DFT-r2SCAN predicts that Sc5Se5S2 [C2/m, No. 12] has a B_0 of 80 GPa.